Computed values

crystal; space group; theory; result
F7Sr2Y; P1; r2SCAN; unit cell volume (50 atoms) 700.5 Å³
ordered Zn0.75Cd0.25Se; P-43m; PET-OMAD-S (machine-learned potential); "unit cell volume (8 atoms) 190.0 Å³; volume per atom 23.75 Å³"
ordered Co2Ge0.5Si0.5; P4/mmm; r2SCAN; unit cell volume (6 atoms) 75.11 Å³
PbSi3Sn4; Amm2; GFN1-xTB (tight binding); unit cell volume (Z = 2) 473.5 Å³
HfNb2Mo; P4/mmm; r²SCAN+SOC; unit-cell volume (4 atoms) 73.24 Å³
Ca2AgRuO6; R3; r2SCAN; unit cell volume (hexagonal axes, Z = 3) 376.2 Å³
rock-salt SrS; Fm-3m; r2SCAN; unit cell volume (8 atoms) 221.1 Å³
CdHgSSe; P3m1; PBEsol; conventional cell volume (12 atoms) 320.8 Å³
AlAs2LaNi2; P-3m1; SevenNet-0 (machine-learned potential); "volume of the conventional unit cell 101.6 Å³; number of atoms in the cell 6"
Ba2Zn3CdO6; C2; MACE-MPA-0 (machine-learned potential); "volume of the conventional unit cell 353.5 Å³; number of formula units Z 2"
Al2CTe; P-4m2; PET-OMAD-S (machine-learned potential); unit cell volume (4 atoms) 74.98 Å³
Ba2LiMg4Mo2O24P4Tl; R3; r²SCAN+rVV10; unit cell volume (hexagonal axes, 114 atoms) 1424 Å³
HfMoSe6Ta; P-1; r²SCAN+rVV10; "unit cell volume 832.0 Å³; number of formula units Z 4"
Ag2CoSn; P4/nmm; PBEsol; "volume of the unit cell 127.8 Å³; number of atoms in the cell 8"
As2Ni4Zr; P42/mnm; r2SCAN; "cell volume 184.1 Å³; number of atoms in the cell 14"
orthorhombic bismuth tantalate; -; HSE06; "unit cell volume 333.1 Å³; number of formula units Z 4"